First-principles data

- Ge34Se31As26Te9 glass: r2SCAN+rVV10 (remark: a learned potential made the glass) harmonic vibrational heat capacity per unit mass at 500 K 0.305 J/g·K, harmonic vibrational heat capacity per unit mass at 600 K 0.307 J/g·K
- SiO2-ZnO glass (molar ratio 86:14): r2SCAN+rVV10 (remark: a learned potential made the glass) harmonic vibrational heat capacity per unit mass at 500 K 0.894 J/g·K, harmonic vibrational heat capacity per unit mass at 600 K 0.951 J/g·K
- SiO2-B2O3-P2O5 glass (molar ratio 72.6:15.9:11.5): r2SCAN+rVV10 (remark: a learned potential made the glass) harmonic vibrational heat capacity per unit mass at 100 K 0.281 J/g·K, harmonic vibrational heat capacity per unit mass at 150 K 0.429 J/g·K, harmonic vibrational heat capacity per unit mass at 200 K 0.557 J/g·K, harmonic vibrational heat capacity per unit mass at 250 K 0.665 J/g·K, harmonic vibrational heat capacity per unit mass at room temperature 0.758 J/g·K, harmonic vibrational heat capacity per unit mass at 400 K 0.905 J/g·K
- Al0.54La0.46O1.39N0.07 glass: r2SCAN+rVV10 (remark: a learned potential made the glass) harmonic vibrational heat capacity per unit mass at 500 K 0.531 J/g·K, harmonic vibrational heat capacity per unit mass at 600 K 0.551 J/g·K
- SnO2-GeO2-WO3 glass (molar ratio 52:28:20): r2SCAN+rVV10 (remark: a learned potential made the glass) harmonic vibrational heat capacity per unit mass at 100 K 0.162 J/g·K, harmonic vibrational heat capacity per unit mass at 150 K 0.238 J/g·K, harmonic vibrational heat capacity per unit mass at 200 K 0.297 J/g·K, harmonic vibrational heat capacity per unit mass at 250 K 0.343 J/g·K, harmonic vibrational heat capacity per unit mass at room temperature 0.378 J/g·K, harmonic vibrational heat capacity per unit mass at 400 K 0.425 J/g·K
- amorphous Si36Ge28Se36: r2SCAN+rVV10 (remark: a learned potential made the glass) harmonic vibrational heat capacity per unit mass at 100 K 0.228 J/g·K, harmonic vibrational heat capacity per unit mass at 150 K 0.295 J/g·K, harmonic vibrational heat capacity per unit mass at 200 K 0.336 J/g·K, harmonic vibrational heat capacity per unit mass at 250 K 0.361 J/g·K, harmonic vibrational heat capacity per unit mass at room temperature 0.378 J/g·K, harmonic vibrational heat capacity per unit mass at 400 K 0.396 J/g·K
- C40H29Si31 glass (ρ = 1.736 g/cm³): r2SCAN+rVV10 (remark: a learned potential made the glass) harmonic vibrational heat capacity per unit mass at 100 K 0.205 J/g·K, harmonic vibrational heat capacity per unit mass at 150 K 0.383 J/g·K, harmonic vibrational heat capacity per unit mass at 200 K 0.561 J/g·K, harmonic vibrational heat capacity per unit mass at 250 K 0.726 J/g·K, harmonic vibrational heat capacity per unit mass at room temperature 0.869 J/g·K, harmonic vibrational heat capacity per unit mass at 400 K 1.09 J/g·K
- In2O3-Al2O3-SiO2-SnO2 glass (molar ratio 60.7:17.9:10.7:10.7): r2SCAN+rVV10 (remark: a learned potential made the glass) harmonic vibrational heat capacity per unit mass at 100 K 0.172 J/g·K, harmonic vibrational heat capacity per unit mass at 150 K 0.255 J/g·K, harmonic vibrational heat capacity per unit mass at 200 K 0.321 J/g·K, harmonic vibrational heat capacity per unit mass at 250 K 0.371 J/g·K, harmonic vibrational heat capacity per unit mass at room temperature 0.408 J/g·K, harmonic vibrational heat capacity per unit mass at 400 K 0.455 J/g·K
- non-crystalline Mg70Zn27Ag3: DFT-r2SCAN (remark: a learned potential made the glass) harmonic vibrational heat capacity per unit mass at 500 K 0.644 J/g·K, harmonic vibrational heat capacity per unit mass at 600 K 0.648 J/g·K
- Ge36Se32Te32 glass: r2SCAN+rVV10 (remark: a learned potential made the glass) harmonic vibrational heat capacity per unit mass at 500 K 0.266 J/g·K, harmonic vibrational heat capacity per unit mass at 600 K 0.267 J/g·K
- Si0.64Al0.36O0.64N0.79 glass: r2SCAN+rVV10 (remark: a learned potential made the glass) harmonic vibrational heat capacity per unit mass at 500 K 0.976 J/g·K, harmonic vibrational heat capacity per unit mass at 600 K 1.04 J/g·K
- amorphous As36S33Se31: r2SCAN+rVV10 (remark: a learned potential made the glass) harmonic vibrational heat capacity per unit mass at 500 K 0.391 J/g·K, harmonic vibrational heat capacity per unit mass at 600 K 0.394 J/g·K
- Hf0.73Al0.27O0.93N0.62 glass: r2SCAN+rVV10 (remark: a learned potential made the glass) harmonic vibrational heat capacity per unit mass at 500 K 0.346 J/g·K, harmonic vibrational heat capacity per unit mass at 600 K 0.359 J/g·K
- Ge40S21Te21Se18 glass: r2SCAN+rVV10 (remark: a learned potential made the glass) harmonic vibrational heat capacity per unit mass at 500 K 0.317 J/g·K, harmonic vibrational heat capacity per unit mass at 600 K 0.319 J/g·K
- Se51Sb24As17Te8 glass: r2SCAN+rVV10 (remark: a learned potential made the glass) harmonic vibrational heat capacity per unit mass at 100 K 0.204 J/g·K, harmonic vibrational heat capacity per unit mass at 150 K 0.234 J/g·K, harmonic vibrational heat capacity per unit mass at 200 K 0.248 J/g·K, harmonic vibrational heat capacity per unit mass at 250 K 0.256 J/g·K, harmonic vibrational heat capacity per unit mass at room temperature 0.260 J/g·K, harmonic vibrational heat capacity per unit mass at 400 K 0.264 J/g·K
- amorphous B58Al42 oxide: r2SCAN+rVV10 (remark: a learned potential made the glass) harmonic vibrational heat capacity per unit mass at 100 K 0.289 J/g·K, harmonic vibrational heat capacity per unit mass at 150 K 0.457 J/g·K, harmonic vibrational heat capacity per unit mass at 200 K 0.606 J/g·K, harmonic vibrational heat capacity per unit mass at 250 K 0.735 J/g·K, harmonic vibrational heat capacity per unit mass at room temperature 0.844 J/g·K, harmonic vibrational heat capacity per unit mass at 400 K 1.01 J/g·K
- amorphous As27Ge22Te51: r2SCAN+rVV10 (remark: a learned potential made the glass) harmonic vibrational heat capacity per unit mass at 500 K 0.243 J/g·K, harmonic vibrational heat capacity per unit mass at 600 K 0.244 J/g·K
- amorphous In88Si6Sn6 oxide: r2SCAN+rVV10 (remark: a learned potential made the glass) harmonic vibrational heat capacity per unit mass at 100 K 0.167 J/g·K, harmonic vibrational heat capacity per unit mass at 150 K 0.241 J/g·K, harmonic vibrational heat capacity per unit mass at 200 K 0.298 J/g·K, harmonic vibrational heat capacity per unit mass at 250 K 0.339 J/g·K, harmonic vibrational heat capacity per unit mass at room temperature 0.369 J/g·K, harmonic vibrational heat capacity per unit mass at 400 K 0.407 J/g·K
- amorphous Si52Mg37Al11 oxide: r2SCAN+rVV10 (remark: a learned potential made the glass) harmonic vibrational heat capacity per unit mass at 500 K 1.01 J/g·K, harmonic vibrational heat capacity per unit mass at 600 K 1.07 J/g·K
- amorphous Si29B27Al25Ge19 oxide: r2SCAN+rVV10 (remark: a learned potential made the glass) harmonic vibrational heat capacity per unit mass at 500 K 0.901 J/g·K, harmonic vibrational heat capacity per unit mass at 600 K 0.959 J/g·K
- non-crystalline Fe68B16Ni14Si2: DFT-r2SCAN (remark: a learned potential made the glass) harmonic vibrational heat capacity per unit mass at 100 K 0.234 J/g·K, harmonic vibrational heat capacity per unit mass at 150 K 0.333 J/g·K, harmonic vibrational heat capacity per unit mass at 200 K 0.390 J/g·K, harmonic vibrational heat capacity per unit mass at 250 K 0.426 J/g·K, harmonic vibrational heat capacity per unit mass at room temperature 0.448 J/g·K, harmonic vibrational heat capacity per unit mass at 400 K 0.474 J/g·K
- amorphous Hf79Al21 oxynitride with 7% N: r2SCAN+rVV10 (remark: a learned potential made the glass) harmonic vibrational heat capacity per unit mass at 500 K 0.355 J/g·K, harmonic vibrational heat capacity per unit mass at 600 K 0.368 J/g·K
- Se35Te34Sb31 glass: r2SCAN+rVV10 (remark: a learned potential made the glass) harmonic vibrational heat capacity per unit mass at 100 K 0.185 J/g·K, harmonic vibrational heat capacity per unit mass at 150 K 0.207 J/g·K, harmonic vibrational heat capacity per unit mass at 200 K 0.216 J/g·K, harmonic vibrational heat capacity per unit mass at 250 K 0.221 J/g·K, harmonic vibrational heat capacity per unit mass at room temperature 0.223 J/g·K, harmonic vibrational heat capacity per unit mass at 400 K 0.226 J/g·K
- Al2O3-La2O3-Ta2O5 glass (molar ratio 60:34:6): r2SCAN+rVV10 (remark: a learned potential made the glass) harmonic vibrational heat capacity per unit mass at 500 K 0.558 J/g·K, harmonic vibrational heat capacity per unit mass at 600 K 0.581 J/g·K
- S36Ge34Te30 glass: r2SCAN+rVV10 (remark: a learned potential made the glass) harmonic vibrational heat capacity per unit mass at 100 K 0.212 J/g·K, harmonic vibrational heat capacity per unit mass at 150 K 0.259 J/g·K, harmonic vibrational heat capacity per unit mass at 200 K 0.285 J/g·K, harmonic vibrational heat capacity per unit mass at 250 K 0.300 J/g·K, harmonic vibrational heat capacity per unit mass at room temperature 0.309 J/g·K, harmonic vibrational heat capacity per unit mass at 400 K 0.320 J/g·K
- Al2O3-MgO glass (molar ratio 77:23): r2SCAN+rVV10 (remark: a learned potential made the glass) harmonic vibrational heat capacity per unit mass at 500 K 1.02 J/g·K, harmonic vibrational heat capacity per unit mass at 600 K 1.08 J/g·K
- Se92As8 glass: r2SCAN+rVV10 (remark: a learned potential made the glass) harmonic vibrational heat capacity per unit mass at 500 K 0.312 J/g·K, harmonic vibrational heat capacity per unit mass at 600 K 0.313 J/g·K
- amorphous Si33Se67: r2SCAN+rVV10 (remark: a learned potential made the glass) harmonic vibrational heat capacity per unit mass at 500 K 0.383 J/g·K, harmonic vibrational heat capacity per unit mass at 600 K 0.388 J/g·K
- ZrO2-Nb2O5-HfO2 glass (molar ratio 70.5:13.6:15.9): r2SCAN+rVV10 (remark: a learned potential made the glass) harmonic vibrational heat capacity per unit mass at 500 K 0.504 J/g·K, harmonic vibrational heat capacity per unit mass at 600 K 0.521 J/g·K
- Se49Te45Ge6 glass: r2SCAN+rVV10 (remark: a learned potential made the glass) harmonic vibrational heat capacity per unit mass at 100 K 0.194 J/g·K, harmonic vibrational heat capacity per unit mass at 150 K 0.219 J/g·K, harmonic vibrational heat capacity per unit mass at 200 K 0.231 J/g·K, harmonic vibrational heat capacity per unit mass at 250 K 0.237 J/g·K, harmonic vibrational heat capacity per unit mass at room temperature 0.240 J/g·K, harmonic vibrational heat capacity per unit mass at 400 K 0.243 J/g·K
- Ta2O5-TiO2-Bi2O3-TeO2 glass (molar ratio 20.4:40.8:11.2:27.6): r2SCAN+rVV10 (remark: a learned potential made the glass) harmonic vibrational heat capacity per unit mass at 500 K 0.409 J/g·K, harmonic vibrational heat capacity per unit mass at 600 K 0.423 J/g·K
- Al2O3-Y2O3 glass (molar ratio 85:15): r2SCAN+rVV10 (remark: a learned potential made the glass) harmonic vibrational heat capacity per unit mass at 500 K 0.872 J/g·K, harmonic vibrational heat capacity per unit mass at 600 K 0.915 J/g·K